{"compound": "NbRhSn", "space_group": "F-43m, cubic", "system": "conduction electrons", "method": "r2SCAN with spin–orbit coupling", "remark": "The undoped crystal's own electrons and holes change the coefficient by 10 μV/K or more up to 10¹⁸ per cm³ at 900 K, and the second set's often at heavier doping and lower temperature too. Those values hang on the gap, and on giving electrons and holes the same relaxation time. HSE06 gives these bands a gap of 1.28 eV", "highest power factor over relaxation time (300 K) [×10¹⁰ W/(m K² s)]": 8.0, "highest power factor over relaxation time (600 K) [×10¹⁰ W/(m K² s)]": 22, "highest power factor over relaxation time (900 K) [×10¹⁰ W/(m K² s)]": 39}
{"compound": "NaOH·H₂O", "space_group": "Pbca, orthorhombic", "system": "holes", "method": "r2SCAN with spin–orbit coupling", "remark": "The holes are so heavy that they may hop rather than move in bands, which the calculation assumes", "highest power factor over relaxation time (300 K) [×10¹⁰ W/(m K² s)]": 11, "highest power factor over relaxation time (600 K) [×10¹⁰ W/(m K² s)]": 15, "highest power factor over relaxation time (900 K) [×10¹⁰ W/(m K² s)]": 14}
{"compound": "Li₄MoO₅", "space_group": "P-1, triclinic", "system": "holes", "method": "HSE06 with spin–orbit coupling", "highest power factor over relaxation time (300 K) [×10¹⁰ W/(m K² s)]": 19, "highest power factor over relaxation time (600 K) [×10¹⁰ W/(m K² s)]": 24, "highest power factor over relaxation time (900 K) [×10¹⁰ W/(m K² s)]": 24}
{"compound": "Y₂Ag₂TeSe₃", "space_group": "Cm, monoclinic", "system": "conduction electrons", "method": "r2SCAN with spin–orbit coupling", "highest power factor over relaxation time (300 K) [×10¹⁰ W/(m K² s)]": 6.5, "highest power factor over relaxation time (600 K) [×10¹⁰ W/(m K² s)]": 23, "highest power factor over relaxation time (900 K) [×10¹⁰ W/(m K² s)]": 44}
{"compound": "wurtzite GaP", "system": "conduction electrons", "method": "HSE06 with spin–orbit coupling", "highest power factor over relaxation time (300 K) [×10¹⁰ W/(m K² s)]": 56, "highest power factor over relaxation time (600 K) [×10¹⁰ W/(m K² s)]": 130, "highest power factor over relaxation time (900 K) [×10¹⁰ W/(m K² s)]": 200}
{"compound": "Sr₂PO₃N", "space_group": "Pnma, orthorhombic", "system": "conduction electrons", "method": "r2SCAN with spin–orbit coupling", "highest power factor over relaxation time (with a coefficient of at least 100 microvolt per K, 600 K) [×10¹⁰ W/(m K² s)]": 7.9, "highest power factor over relaxation time (with a coefficient of at least 100 microvolt per K, 900 K) [×10¹⁰ W/(m K² s)]": 15}
{"compound": "vacancy-ordered double perovskite Cs₂ZrCl₆", "system": "conduction electrons", "method": "HSE06 with spin–orbit coupling", "highest power factor over relaxation time (300 K) [×10¹⁰ W/(m K² s)]": 22, "highest power factor over relaxation time (600 K) [×10¹⁰ W/(m K² s)]": 26, "highest power factor over relaxation time (900 K) [×10¹⁰ W/(m K² s)]": 26}
{"compound": "InSiP₃", "space_group": "Pnma, orthorhombic", "system": "holes", "method": "HSE06 with spin–orbit coupling", "highest power factor over relaxation time (300 K) [×10¹⁰ W/(m K² s)]": 5.0, "highest power factor over relaxation time (600 K) [×10¹⁰ W/(m K² s)]": 13, "highest power factor over relaxation time (900 K) [×10¹⁰ W/(m K² s)]": 22}
{"compound": "CuRhO₂", "space_group": "P6₃/mmc, hexagonal", "system": "holes", "method": "r2SCAN with spin–orbit coupling", "remark": "The undoped crystal's own electrons and holes change the coefficient by 10 μV/K or more up to 10¹⁹ per cm³ at 900 K, and the second set's often at heavier doping and lower temperature too. Those values, of which some even have their sign reversed, hang on the gap, and on giving electrons and holes the same relaxation time. r2SCAN usually makes a gap too narrow. HSE06 gives these bands a gap of 2.25 eV", "highest power factor over relaxation time (300 K) [×10¹⁰ W/(m K² s)]": 18, "highest power factor over relaxation time (600 K) [×10¹⁰ W/(m K² s)]": 41, "highest power factor over relaxation time (900 K) [×10¹⁰ W/(m K² s)]": 57}
{"compound": "Cd₄TeSeS₂", "space_group": "I-42m, tetragonal", "system": "holes", "method": "HSE06 with spin–orbit coupling", "highest power factor over relaxation time (300 K) [×10¹⁰ W/(m K² s)]": 7.0, "highest power factor over relaxation time (600 K) [×10¹⁰ W/(m K² s)]": 26, "highest power factor over relaxation time (900 K) [×10¹⁰ W/(m K² s)]": 47}
{"compound": "CaLaGaO₄", "space_group": "Pnma, orthorhombic", "system": "conduction electrons", "method": "HSE06 with spin–orbit coupling", "highest power factor over relaxation time (300 K) [×10¹⁰ W/(m K² s)]": 2.8, "highest power factor over relaxation time (600 K) [×10¹⁰ W/(m K² s)]": 7.8, "highest power factor over relaxation time (900 K) [×10¹⁰ W/(m K² s)]": 14}
{"compound": "BiTeI", "space_group": "P3m1, trigonal", "system": "holes", "method": "HSE06 with spin–orbit coupling", "highest power factor over relaxation time (300 K) [×10¹⁰ W/(m K² s)]": 6.9, "highest power factor over relaxation time (600 K) [×10¹⁰ W/(m K² s)]": 20, "highest power factor over relaxation time (900 K) [×10¹⁰ W/(m K² s)]": 36}
{"compound": "Y₂SeS₂", "space_group": "Immm, orthorhombic", "system": "conduction electrons", "method": "r2SCAN with spin–orbit coupling", "highest power factor over relaxation time (300 K) [×10¹⁰ W/(m K² s)]": 6.4, "highest power factor over relaxation time (600 K) [×10¹⁰ W/(m K² s)]": 23, "highest power factor over relaxation time (900 K) [×10¹⁰ W/(m K² s)]": 44}
{"compound": "Ca6HfS8", "space_group": "Fm-3m", "system": "electrons", "method": "HSE06 with spin–orbit coupling", "highest power factor over relaxation time (with a coefficient of at least 100 microvolt per K, 300 K) [×10¹⁰ W/(m K² s)]": 9.8}
{"compound": "K₂B₂S₇", "space_group": "C2/c, monoclinic", "system": "conduction electrons", "method": "HSE06 with spin–orbit coupling", "highest power factor over relaxation time (300 K) [×10¹⁰ W/(m K² s)]": 19, "highest power factor over relaxation time (600 K) [×10¹⁰ W/(m K² s)]": 33, "highest power factor over relaxation time (900 K) [×10¹⁰ W/(m K² s)]": 39}
{"compound": "Sr₂ScGaS₅", "space_group": "Cmc2₁, orthorhombic", "system": "holes", "method": "HSE06 with spin–orbit coupling", "highest power factor over relaxation time (300 K) [×10¹⁰ W/(m K² s)]": 6.8, "highest power factor over relaxation time (600 K) [×10¹⁰ W/(m K² s)]": 16, "highest power factor over relaxation time (900 K) [×10¹⁰ W/(m K² s)]": 25}
{"compound": "Bi₃InO₆", "space_group": "R-3, rhombohedral", "system": "holes", "method": "r2SCAN with spin–orbit coupling", "highest power factor over relaxation time (300 K) [×10¹⁰ W/(m K² s)]": 12, "highest power factor over relaxation time (600 K) [×10¹⁰ W/(m K² s)]": 14, "highest power factor over relaxation time (900 K) [×10¹⁰ W/(m K² s)]": 15}
{"compound": "AgGaTe₂", "space_group": "P-4m2, tetragonal", "system": "conduction electrons", "method": "r2SCAN with spin–orbit coupling", "remark": "The undoped crystal's own electrons and holes change the coefficient by 10 μV/K or more up to 10¹⁸ per cm³ at 300 K, up to 10¹⁹ at 600 K and up to 10¹⁹ at 900 K, and the second set's often at heavier doping and lower temperature too. Those values hang on the gap, and on giving electrons and holes the same relaxation time. r2SCAN usually makes a gap too narrow. HSE06 gives these bands a gap of 0.31 eV", "highest power factor over relaxation time (300 K) [×10¹⁰ W/(m K² s)]": 4.1, "highest power factor over relaxation time (600 K) [×10¹⁰ W/(m K² s)]": 14, "highest power factor over relaxation time (900 K) [×10¹⁰ W/(m K² s)]": 32}
{"compound": "Ba₃BN₃", "space_group": "P4/mmm, tetragonal", "system": "conduction electrons", "method": "HSE06 with spin–orbit coupling", "highest power factor over relaxation time (with a coefficient of at least 100 microvolt per K, 300 K) [×10¹⁰ W/(m K² s)]": 3.6, "highest power factor over relaxation time (with a coefficient of at least 100 microvolt per K, 600 K) [×10¹⁰ W/(m K² s)]": 11}
{"compound": "Na₃Ga(HPO₄)(PO₄)(OH)", "space_group": "C2/m, monoclinic", "system": "holes", "method": "r2SCAN with spin–orbit coupling", "remark": "The holes are so heavy that they may hop rather than move in bands, which the calculation assumes", "highest power factor over relaxation time (300 K) [×10¹⁰ W/(m K² s)]": 1.3, "highest power factor over relaxation time (600 K) [×10¹⁰ W/(m K² s)]": 1.0, "highest power factor over relaxation time (900 K) [×10¹⁰ W/(m K² s)]": 1.4}
{"compound": "Ga₃PTe₃", "space_group": "Cm, monoclinic", "system": "holes", "method": "r2SCAN with spin–orbit coupling", "remark": "The undoped crystal's own electrons and holes change the coefficient by 10 μV/K or more up to 10¹⁹ per cm³ at 300 K, up to 10²⁰ at 600 K and up to 10²⁰ at 900 K, and the second set's often at heavier doping and lower temperature too. Those values, of which some even have their sign reversed, hang on the gap, and on giving electrons and holes the same relaxation time. r2SCAN usually makes a gap too narrow. HSE06 gives these bands a gap of 0.38 eV", "highest power factor over relaxation time (300 K) [×10¹⁰ W/(m K² s)]": 7.9, "highest power factor over relaxation time (600 K) [×10¹⁰ W/(m K² s)]": 19, "highest power factor over relaxation time (900 K) [×10¹⁰ W/(m K² s)]": 24}
{"compound": "Sr2Ca3Sb4", "space_group": "P21/c", "system": "holes", "method": "HSE06 with spin–orbit coupling", "highest power factor over relaxation time (300 K) [×10¹⁰ W/(m K² s)]": 8.2, "highest power factor over relaxation time (600 K) [×10¹⁰ W/(m K² s)]": 21, "highest power factor over relaxation time (900 K) [×10¹⁰ W/(m K² s)]": 28}
{"compound": "HfZrO₄", "space_group": "P-4m2, tetragonal", "system": "conduction electrons", "method": "r2SCAN with spin–orbit coupling", "highest power factor over relaxation time (with a coefficient of at least 100 microvolt per K, 300 K) [×10¹⁰ W/(m K² s)]": 5.6}
{"compound": "BaAg₂TiF₈", "space_group": "P2/m, monoclinic", "system": "conduction electrons", "method": "r2SCAN with spin–orbit coupling", "remark": "The electrons are so heavy that they may hop rather than move in bands, which the calculation assumes", "highest power factor over relaxation time (300 K) [×10¹⁰ W/(m K² s)]": 4.4, "highest power factor over relaxation time (600 K) [×10¹⁰ W/(m K² s)]": 4.7, "highest power factor over relaxation time (900 K) [×10¹⁰ W/(m K² s)]": 4.2}
{"compound": "SrCaAs₂O₇", "space_group": "P-1, triclinic", "system": "conduction electrons", "method": "r2SCAN with spin–orbit coupling", "highest power factor over relaxation time (300 K) [×10¹⁰ W/(m K² s)]": 2.9, "highest power factor over relaxation time (600 K) [×10¹⁰ W/(m K² s)]": 7.8, "highest power factor over relaxation time (900 K) [×10¹⁰ W/(m K² s)]": 14}
{"compound": "NdZnAsO", "space_group": "P4/nmm, tetragonal", "system": "conduction electrons", "method": "r2SCAN with spin–orbit coupling", "highest power factor over relaxation time (with a coefficient of at least 100 microvolt per K, 300 K) [×10¹⁰ W/(m K² s)]": 2.8, "highest power factor over relaxation time (with a coefficient of at least 100 microvolt per K, 600 K) [×10¹⁰ W/(m K² s)]": 14}
{"compound": "HfCoP", "space_group": "Pnma", "system": "holes", "method": "r2SCAN with spin–orbit coupling", "remark": "The undoped crystal's own electrons and holes change the coefficient by 10 μV/K or more up to 10²¹ per cm³ at 300 K, up to 10²¹ at 600 K and up to 10²¹ at 900 K, and the second set's often at heavier doping and lower temperature too. Those values, of which some even have their sign reversed, hang on the overlap, and on giving electrons and holes the same relaxation time. r2SCAN can close a real gap. HSE06 gives these bands no gap", "highest power factor over relaxation time (300 K) [×10¹⁰ W/(m K² s)]": 10, "highest power factor over relaxation time (600 K) [×10¹⁰ W/(m K² s)]": 4.4, "highest power factor over relaxation time (900 K) [×10¹⁰ W/(m K² s)]": 0.70}
{"compound": "cubic CaF₂", "system": "holes", "method": "r2SCAN with spin–orbit coupling", "highest power factor over relaxation time (300 K) [×10¹⁰ W/(m K² s)]": 39, "highest power factor over relaxation time (600 K) [×10¹⁰ W/(m K² s)]": 76, "highest power factor over relaxation time (900 K) [×10¹⁰ W/(m K² s)]": 99}
{"compound": "γ-SnF₂", "system": "conduction electrons", "method": "r2SCAN with spin–orbit coupling", "highest power factor over relaxation time (300 K) [×10¹⁰ W/(m K² s)]": 12, "highest power factor over relaxation time (600 K) [×10¹⁰ W/(m K² s)]": 34, "highest power factor over relaxation time (900 K) [×10¹⁰ W/(m K² s)]": 55}
{"compound": "Sr₃SnTe₄", "space_group": "P4/mmm, tetragonal", "system": "conduction electrons", "method": "r2SCAN with spin–orbit coupling", "remark": "The undoped crystal's own electrons and holes change the coefficient by 10 μV/K or more up to 10¹⁸ per cm³ at 900 K, and the second set's often at heavier doping and lower temperature too. Those values hang on the gap, and on giving electrons and holes the same relaxation time. r2SCAN usually makes a gap too narrow. HSE06 gives these bands a gap of 1.06 eV", "highest power factor over relaxation time (with a coefficient of at least 100 microvolt per K, 300 K) [×10¹⁰ W/(m K² s)]": 8.1, "highest power factor over relaxation time (with a coefficient of at least 100 microvolt per K, 600 K) [×10¹⁰ W/(m K² s)]": 51}
{"compound": "K3CaHP2O8", "space_group": "C2/m", "system": "holes", "method": "HSE06 with spin–orbit coupling", "highest power factor over relaxation time (300 K) [×10¹⁰ W/(m K² s)]": 8.5, "highest power factor over relaxation time (600 K) [×10¹⁰ W/(m K² s)]": 18, "highest power factor over relaxation time (900 K) [×10¹⁰ W/(m K² s)]": 22}
{"compound": "ScInSe₂", "space_group": "R3m, rhombohedral", "system": "conduction electrons", "method": "HSE06 with spin–orbit coupling", "highest power factor over relaxation time (300 K) [×10¹⁰ W/(m K² s)]": 14, "highest power factor over relaxation time (600 K) [×10¹⁰ W/(m K² s)]": 43, "highest power factor over relaxation time (900 K) [×10¹⁰ W/(m K² s)]": 69}